Simulation summary

TiK2Br4I2 in C2/m by DFT (PBEsol) -> volume of the unit cell 597.0 Å³, number of atoms in the cell 18